{"compound": "Fe3V2W(PO4)6", "space_group": "R3, No. 146", "method": "r2SCAN+U", "bulk over shear modulus": 2.29, "longitudinal sound speed [km/s]": 7.65, "transverse sound speed [km/s]": 4.02, "mean sound speed [km/s]": 4.50, "Debye temperature [K]": 580, "minimum lattice thermal conductivity [W/(m K)]": 1.6}